compound; space group; functional; result
Al5AsN3P; Imm2, no. 44; HSE; "volume of the unit cell 279.9 Å³; number of atoms in the cell 20; volume per atom 13.99 Å³"
Ca5Au4Mg; P4/mmm; r²SCAN; "cell volume 250.3 Å³; number of formula units Z 1"
Li7N2Cl; P-3m1; HSE; cell volume V (Z = 1) 106.5 Å³
AuIn2; Fm-3m, no. 225; GGA-PBE; unit cell volume (Z = 4) 299.7 Å³
TaAgAl; Imma; HSEsol; "cell volume V (12 atoms) 191.3 Å³; volume per atom 15.94 Å³"
Sm3IrO7; P212121; r²SCAN; "volume of the unit cell 596.6 Å³; number of formula units Z 4"
BaSrTi2O6; I4mm; MACE-MPA-0 (machine-learned potential); "unit cell volume (20 atoms) 257.5 Å³; volume per atom 12.88 Å³"
Fe5Ge2U3; P4/mmm, no. 123; r²SCAN; "unit cell volume 154.0 Å³; number of atoms in the cell 10"